Computed values

AgAs2Ba [Cmcm] by r2SCAN+rVV10 (remark: metallic, and in good metals electrons carry most of the heat) -> B/G 2.45, compressional wave velocity 3.79 km s⁻¹, S-wave velocity VS 1.95 km s⁻¹, Debye sound velocity vD 2.18 km s⁻¹, characteristic Debye temperature Θ 222 K, κL,min 0.50 W/(m K)
La5AuAl19 [I4mm] by DFT (r2SCAN) (remark: metallic, and in good metals electrons carry most of the heat) -> B/G 2.26, compressional wave velocity 5.26 km s⁻¹, S-wave velocity VS 2.78 km s⁻¹, Debye sound velocity vD 3.10 km s⁻¹, characteristic Debye temperature Θ 334 K, κL,min 0.79 W/(m K)
BaRhIrCu [R3m] by DFT (r2SCAN) (remark: metallic, and in good metals electrons carry most of the heat) -> B/G 2.65, compressional wave velocity 3.82 km s⁻¹, S-wave velocity VS 1.91 km s⁻¹, Debye sound velocity vD 2.15 km s⁻¹, characteristic Debye temperature Θ 226 K, κL,min 0.53 W/(m K)
C15H22O3 [P1] by r2SCAN+rVV10 -> B/G 1.90, compressional wave velocity 4.03 km s⁻¹, S-wave velocity VS 2.24 km s⁻¹, Debye sound velocity vD 2.50 km s⁻¹, characteristic Debye temperature Θ 368 K, κL,min 1.2 W/(m K)
CaLaSn [I4/mmm] by DFT (r2SCAN) (remark: metallic, and in good metals electrons carry most of the heat) -> B/G 1.44, compressional wave velocity 4.14 km s⁻¹, S-wave velocity VS 2.49 km s⁻¹, Debye sound velocity vD 2.75 km s⁻¹, characteristic Debye temperature Θ 255 K, κL,min 0.49 W/(m K)
Bi2FeHf3Zr3 [P-62m] by DFT (r2SCAN) (remark: metallic, and in good metals electrons carry most of the heat) -> B/G 1.84, compressional wave velocity 4.21 km s⁻¹, S-wave velocity VS 2.37 km s⁻¹, Debye sound velocity vD 2.63 km s⁻¹, characteristic Debye temperature Θ 280 K, κL,min 0.64 W/(m K)
LaPt4In6 [I-42m] by DFT (r2SCAN) (remark: metallic, and in good metals electrons carry most of the heat) -> B/G 1.98, compressional wave velocity 4.07 km s⁻¹, S-wave velocity VS 2.23 km s⁻¹, Debye sound velocity vD 2.49 km s⁻¹, characteristic Debye temperature Θ 262 K, κL,min 0.60 W/(m K)
Al2Ti2Zr [P4/mbm] by DFT (r2SCAN) (remark: metallic, and in good metals electrons carry most of the heat) -> B/G 1.46, compressional wave velocity 6.78 km s⁻¹, S-wave velocity VS 4.06 km s⁻¹, Debye sound velocity vD 4.49 km s⁻¹, characteristic Debye temperature Θ 510 K, κL,min 1.2 W/(m K)
AsPSiZn [Cc] by DFT (r2SCAN) -> B/G 1.57, compressional wave velocity 6.18 km s⁻¹, S-wave velocity VS 3.63 km s⁻¹, Debye sound velocity vD 4.02 km s⁻¹, characteristic Debye temperature Θ 440 K, κL,min 1.0 W/(m K)
Ca2ZnGa [Fm-3m] by DFT (r2SCAN) (remark: metallic, and in good metals electrons carry most of the heat) -> B/G 1.50, compressional wave velocity 4.55 km s⁻¹, S-wave velocity VS 2.70 km s⁻¹, Debye sound velocity vD 2.99 km s⁻¹, characteristic Debye temperature Θ 307 K, κL,min 0.66 W/(m K)
AgLa4NSi [Cmcm] by DFT (r2SCAN) (remark: metallic, and in good metals electrons carry most of the heat) -> B/G 2.52, compressional wave velocity 4.01 km s⁻¹, S-wave velocity VS 2.05 km s⁻¹, Debye sound velocity vD 2.29 km s⁻¹, characteristic Debye temperature Θ 225 K, κL,min 0.49 W/(m K)
ErAu3Al7 [R-3c] by DFT (r2SCAN) (remark: metallic, and in good metals electrons carry most of the heat) -> B/G 1.67, compressional wave velocity 5.07 km s⁻¹, S-wave velocity VS 2.92 km s⁻¹, Debye sound velocity vD 3.25 km s⁻¹, characteristic Debye temperature Θ 371 K, κL,min 0.89 W/(m K)